## Ba₃LaTe₄ (Cmmm, #65)
r2SCAN+rVV10 results
resistivity times mean free path along worst axis: 45.1 ×10⁻¹⁶ Ω m²

## Ba3InCl3F6 (P63/m)
r2SCAN results
mean phonon frequency (Ba): 97 cm-1
mean phonon frequency (In): 176 cm-1
mean phonon frequency (Cl): 143 cm-1
mean phonon frequency (F): 262 cm-1

## NiAu₃ (P4/mmm, #123), -4.5% equibiaxial strain in (001), other strain components zero
MACE-MPA-0 (machine-learned potential) results
lowest optical phonon at the zone centre (negative if imaginary): 76.45 cm⁻¹

## CaInSb (Cmcm, #63)
r2SCAN+rVV10 results
interband ε2 (0.5 eV): 2.0
interband ε2 (0.75 eV): 1.9
interband ε2 (1 eV): 1.9
interband ε2 (1.25 eV): 3.9
interband ε2 (1.5 eV): 4.5
interband ε2 (2 eV): 8.0

## TlCaBr₃ (thallium calcium bromide) (Cmcm, #63)
r2SCAN+rVV10 results
field gradient Vzz (Tl): 2.61 ×10²¹ V/m²
field gradient's asymmetry (Tl): 0.82
field gradient Vzz (Ca): 0.53 ×10²¹ V/m²
field gradient's asymmetry (Ca): 0.44
quadrupole coupling size (Ca): 0.523 MHz
highest NQR line (Ca): 0.110 MHz

## Cs3LiSn4 (Cmcm)
r2SCAN results
energy of formation: -0.42 eV/atom

## FeCo2NiSe6 (R3)
LDA results
density of states within about 0.4 eV of the Fermi level: 0.760 states/eV per atom

## Zr₅Pb₃P (P6₃/mcm, #193)
r2SCAN results
mean Bader basin volume (Zr): 16.8 Å³
mean Bader basin volume (Pb): 30.7 Å³
mean Bader basin volume (P): 21.1 Å³